DFT results

In1 Sb1 Se1 in Pm by r²SCAN+rVV10 -> E_form -0.41 eV per atom
BaI2·2H2O in C2/c by DFT-r2SCAN -> nearest-neighbour O–H distance 0.98 Å, nearest-neighbour H–I distance 2.64 Å, nearest-neighbour Ba–O distance 2.85 Å
P21/m NbSe3(10-2) on R-3m RbNdS2(0001) by r²SCAN+rVV10 (remark: this method failed a lab check: work of separation) -> W_sep 0.259 J/m²
Al1 O6 Tm3 in P21/c by DFT-HSE06 (remark: 4f levels left out) -> theoretical E_gap 6.92 eV